Simulation summary

Q: What does r2SCAN+D3(BJ) give for wurtzite ZnS [P63mc]?
A: The unit-cell volume is 76.64 Å³ and the number of formula units Z is 2.